Calculated properties

With r²SCAN+rVV10, we obtain for C0.29N0.25H0.23Si0.23 glass (mass density 2.001 g cm⁻³) (remark: a learned potential made the glass) a pressure of -2.0 GPa.